First-principles data

## tetragonal SrAl$_{2}$Te$_{4}$ in I4/m
DFT-HSE06 results
theoretical band gap: 2.3 eV